First-principles data

Ca3Pt7Si4 [C2/m] by r2SCAN → ω$_p$ 2.91 eV, rms Fermi velocity ⟨v_F²⟩^(1/2) 4.03 ×10⁵ m/s, product of resistivity and mean free path 24.7 ×10⁻¹⁶ Ω m², plasma frequency along the direction where it is lowest 2.57 eV, largest principal value of ω$_p$ 3.08 eV, ρλ product along the best axis 22.0 ×10⁻¹⁶ Ω m²
Th6AsP2S3 [C2/m] by r2SCAN → ω$_p$ 4.80 eV, rms Fermi velocity ⟨v_F²⟩^(1/2) 6.21 ×10⁵ m/s, product of resistivity and mean free path 14.2 ×10⁻¹⁶ Ω m², plasma frequency along the direction where it is lowest 4.50 eV, largest principal value of ω$_p$ 4.98 eV, ρλ product along the best axis 13.5 ×10⁻¹⁶ Ω m²
Sr$_2$NiRh$_3$As$_4$ [P$\bar{4}$m2] by r2SCAN → ω$_p$ 4.18 eV, rms Fermi velocity ⟨v_F²⟩^(1/2) 4.47 ×10⁵ m/s, product of resistivity and mean free path 13.4 ×10⁻¹⁶ Ω m², plasma frequency along the direction where it is lowest 2.62 eV, largest principal value of ω$_p$ 4.77 eV, ρλ product along the best axis 10.2 ×10⁻¹⁶ Ω m²
La$_3$Au$_2$ [C2/m] by r2SCAN → ω$_p$ 3.06 eV, rms Fermi velocity ⟨v_F²⟩^(1/2) 3.32 ×10⁵ m/s, product of resistivity and mean free path 18.4 ×10⁻¹⁶ Ω m², plasma frequency along the direction where it is lowest 2.63 eV, largest principal value of ω$_p$ 3.31 eV, ρλ product along the best axis 16.4 ×10⁻¹⁶ Ω m²
Sr$_2$CaSbO$_6$ [P2$_1$/c] by r2SCAN → ω$_p$ 0.62 eV, rms Fermi velocity ⟨v_F²⟩^(1/2) 0.76 ×10⁵ m/s, product of resistivity and mean free path 105 ×10⁻¹⁶ Ω m², plasma frequency along the direction where it is lowest 0.48 eV, largest principal value of ω$_p$ 0.73 eV, ρλ product along the best axis 79.7 ×10⁻¹⁶ Ω m²
Mg3Rh4Ga [P4/mmm] by r2SCAN → ω$_p$ 6.20 eV, rms Fermi velocity ⟨v_F²⟩^(1/2) 7.42 ×10⁵ m/s, product of resistivity and mean free path 9.83 ×10⁻¹⁶ Ω m², plasma frequency along the direction where it is lowest 6.20 eV, largest principal value of ω$_p$ 6.21 eV, ρλ product along the best axis 9.82 ×10⁻¹⁶ Ω m²
Ta$_3$Mn$_2$Rh [P4/mmm] by r2SCAN → ω$_p$ 3.61 eV, rms Fermi velocity ⟨v_F²⟩^(1/2) 3.65 ×10⁵ m/s, product of resistivity and mean free path 15.2 ×10⁻¹⁶ Ω m², plasma frequency along the direction where it is lowest 2.23 eV, largest principal value of ω$_p$ 4.13 eV, ρλ product along the best axis 11.8 ×10⁻¹⁶ Ω m²
Sc$_4$Si$_2$C [C2/m] by r2SCAN → ω$_p$ 2.48 eV, rms Fermi velocity ⟨v_F²⟩^(1/2) 3.16 ×10⁵ m/s, product of resistivity and mean free path 27.6 ×10⁻¹⁶ Ω m², plasma frequency along the direction where it is lowest 2.02 eV, largest principal value of ω$_p$ 2.98 eV, ρλ product along the best axis 20.2 ×10⁻¹⁶ Ω m²